Simulation summary

La$_2$In$_3$Sn$_3$ (space group Pmmm) was studied in DFT (r2SCAN), where its unscreened Drude plasma energy equals 5.91 eV, its lowest plasmon energy ħω_pl equals 12.67 eV, its plasmonic figure of merit −ε′/ε″ at 633 nm equals 0.80, its percentage of solar radiation absorbed by an opaque slab equals 26 %, its visible light transmittance of a 10 nm film equals 23 % and its energy width ΔE of the hyperbolic window equals 0.00 eV.